Computed values

Calculations on PoTeSe in R3m with r²SCAN+rVV10 yield a unit cell volume (hexagonal axes) of 296.0 Å³ and a number of atoms in the cell of 9.
With r2SCAN, we obtain for Ni2HfCaSb2 in P-4m2 a unit cell volume (6 atoms) of 119.5 Å³.
With PBEsol, we obtain for Si2GeSn in P3m1 a unit cell volume of 95.38 Å³ and a number of formula units Z of 1.
Calculations on Al2Ge2O7 in C2/c with r2SCAN yield a unit cell volume of 504.2 Å³, a number of atoms in the cell of 44 and a volume per atom of 11.46 Å³.
With MS0, we obtain for HfZrBa2O6 in P4/mmm a unit cell volume (10 atoms) of 146.6 Å³.
With LDA, we obtain for Cd4STe3 in Pmm2 a unit cell volume (8 atoms) of 244.8 Å³.
Calculations on ZnYAlCa in P4mm with r2SCAN yield a unit cell volume of 96.27 Å³, a number of atoms in the cell of 4 and a volume per atom of 24.07 Å³.
With r2SCAN, we obtain for HgPbF3 in R3c a unit cell volume (hexagonal axes) of 522.8 Å³ and a number of formula units Z of 6.